When BeO3Th (space group Pm-3m, No. 221) is calculated with r2SCAN meta-GGA, the cell volume (5 atoms) is 48.30 Å³.

When Nb2Se4Sr (space group Pbcn, No. 60) is calculated with r²SCAN+rVV10, the volume of the conventional unit cell (Z = 4) is 667.8 Å³.

We ran DFT (PBEsol) on BaIn2 (space group P6/mmm, No. 191) and found that its cell volume V (3 atoms) is 96.49 Å³ and its volume per atom is 32.16 Å³.

We ran r2SCAN meta-GGA on CMgSc2 (space group R-3m, No. 166) and found that its volume of the unit cell (hexagonal axes) is 231.5 Å³ and its number of atoms in the cell is 12.

When Cs2NdS4Sc (space group P2/c, No. 13) is calculated with r²SCAN+rVV10, the cell volume (16 atoms) is 451.4 Å³ and the volume per atom is 28.21 Å³.

When Cd2SnGeO6 (space group R3) is calculated with MACE-MPA-0 (machine-learned potential), the unit-cell volume (hexagonal axes, 30 atoms) is 352.9 Å³ and the volume per atom is 11.76 Å³.

When spinel CdGa2O4 is calculated with DFT (PBEsol), the unit cell volume is 644.3 Å³ and the number of formula units Z is 8.

We ran SevenNet-l3i5+D3(BJ) (machine-learned potential) on BaSrZrHfO6 (space group Pmmm) and found that its cell volume is 145.7 Å³ and its number of atoms in the cell is 10.

When O6SiSn2Zr (space group Amm2, No. 38) is calculated with MACE-MPA-0 (machine-learned potential), the unit cell volume is 285.7 Å³, the number of formula units Z is 2 and the volume per atom is 14.28 Å³.

We ran r2SCAN meta-GGA on Al2Be10C5N2 (space group R3m, No. 160) and found that its cell volume V (hexagonal axes) is 857.3 Å³ and its number of formula units Z is 6.

We ran r2SCAN meta-GGA on AsMgPb2Sb (space group Cmc21, No. 36) and found that its volume of the unit cell is 591.6 Å³ and its number of formula units Z is 4.

We ran EAM (force field) on CoCuTi (space group I4mm, No. 107) (remark: doubtful: it relaxed to a cell whose proportions differ from the given one's by over 8%) and found that its cell volume is 80.51 Å³ and its number of atoms in the cell is 6.

We ran WC on Au2Ge2Y (space group I4/mmm, No. 139) and found that its unit cell volume (Z = 2) is 196.0 Å³ and its volume per atom is 19.60 Å³.

We ran DFT-LDA on W2N (space group Pmmn) and found that its cell volume V is 70.58 Å³, its number of formula units Z is 2 and its volume per atom is 11.76 Å³.

When AgCsS3Te (space group P21/c, No. 14) is calculated with r²SCAN+rVV10, the volume of the conventional unit cell (Z = 4) is 696.0 Å³.

We ran r2SCAN meta-GGA on Mg (space group I4/mmm, No. 139) and found that its conventional cell volume is 45.07 Å³ and its number of atoms in the cell is 2.

When SnSeS (space group Imma) is calculated with r2SCAN meta-GGA, the unit cell volume (24 atoms) is 610.7 Å³.

We ran MS-PBEl on Hf2Pd3Pt3 (space group Fmmm, No. 69) and found that its unit cell volume (32 atoms) is 500.8 Å³.

We ran MS2 on Br2Ti (space group P-3m1, No. 164) and found that its volume of the conventional unit cell (Z = 1) is 86.16 Å³.

When CdHgSSe (space group P3m1, No. 156) is calculated with DFT (PBEsol), the unit cell volume is 107.5 Å³ and the number of formula units Z is 1.

We ran r2SCAN meta-GGA on HgW6O18 (space group P6) and found that its volume of the conventional unit cell (Z = 1) is 344.8 Å³.

We ran DFT (PBEsol) on NiPt3S4 (space group Fmmm, No. 69) and found that its unit cell volume is 563.0 Å³ and its number of formula units Z is 4.

We ran DFT (PBEsol) on Mo5CuAl2 (space group P-4m2) and found that its cell volume V (Z = 1) is 117.2 Å³.

We ran PET-OMat-S (machine-learned potential) on Zr3Al3C5 (space group P63/mmc) and found that its unit cell volume is 270.3 Å³ and its number of atoms in the cell is 22.